Ni5Si (P-62m) by RPA@r2SCAN → ΔH_f -0.23 eV atom⁻¹
TiReS3Se (P3m1) by SevenNet-0 (machine-learned potential) (remark: doubtful: it includes the strain energy of another functional's geometry) → ΔH_f -0.71 eV atom⁻¹
NaCd2GaO4 (I-42m) by DFT-r2SCAN → ΔH_f -1.62 eV atom⁻¹
PaPuSe4 (P4/mmm) by r2SCAN+rVV10 → ΔH_f -1.67 eV atom⁻¹